monoclinic Ag2F6In in P21/c / r²SCAN / volume of the unit cell (Z = 2): 288.4 Å³
orthorhombic Al2Ti in Pmmn / PET-MAD-S 1.6 (machine-learned potential) / volume of the conventional unit cell (6 atoms): 98.05 Å³ / volume per atom: 16.34 Å³
LiAgMgCl4 in Imma / r²SCAN / cell volume (28 atoms): 616.8 Å³ / volume per atom: 22.03 Å³
cubic Cl6Cs4Zn in Im-3m / PET-OMat-S (machine-learned potential) / unit cell volume: 955.7 Å³ / number of atoms in the cell: 22
orthorhombic GaHf5Ru6 in Immm / r²SCAN / unit-cell volume (Z = 2): 391.0 Å³
rhombohedral Br6PbRb4 in R-3c / r2SCAN+rVV10 / unit-cell volume (hexagonal axes): 2467 Å³ / number of formula units Z: 6 / volume per atom: 37.38 Å³
HfZrVN3 in Imm2 / PBEsol / unit-cell volume (12 atoms): 128.9 Å³
BaAgAlGa2 in Imm2 / r²SCAN / unit cell volume: 229.3 Å³ / number of formula units Z: 2 / volume per atom: 22.93 Å³
monoclinic GaInTe3 in C2/m / r²SCAN / unit cell volume (Z = 4): 638.4 Å³
triclinic Hg2Pd2SSe3 in P1 / optB86b-vdW / unit cell volume (8 atoms): 182.6 Å³
titania (anatase) / PBE / cell volume V: 140.0 Å³ / number of formula units Z: 4
hexagonal As2LuPZn3 in P-6m2 / PET-MAD-S 1.6 (machine-learned potential) / volume of the conventional unit cell: 173.4 Å³ / number of atoms in the cell: 7
orthorhombic CdHgS4Zn2 in Fmm2 / PBEsol / volume of the conventional unit cell: 704.2 Å³ / number of atoms in the cell: 32 / volume per atom: 22.01 Å³
MnIn2F6 in P-1 / r2SCANh / unit cell volume (Z = 1): 123.8 Å³ / volume per atom: 13.76 Å³
Hf4Al2CN in P-3m1 / LDA / conventional cell volume (8 atoms): 123.4 Å³
CdI2-type magnesium iodide / PBE+D3(BJ) / cell volume (Z = 1): 100.4 Å³